{"formula": "Sc2TiN3", "sg": "P-3m1", "xc": "r2SCAN, harmonic, at constant volume", "harmonic vibrational heat capacity at 298 K calculated with r2SCAN [J/(mol K)]": 110.4}
{"formula": "NaBiS2", "sg": "C2/c", "xc": "r2SCAN, harmonic, at constant volume", "harmonic vibrational heat capacity at 298 K calculated with r2SCAN [J/(mol K)]": 94.8}
{"formula": "NbBO4", "sg": "I-4", "xc": "r2SCAN, harmonic, at constant volume", "harmonic vibrational heat capacity at 298 K calculated with r2SCAN [J/(mol K)]": 94.2}
{"formula": "Dy2HfS5", "sg": "Pnma", "xc": "r2SCAN, harmonic, at constant volume", "harmonic vibrational heat capacity at 298 K calculated with r2SCAN [J/(mol K)]": 182.4}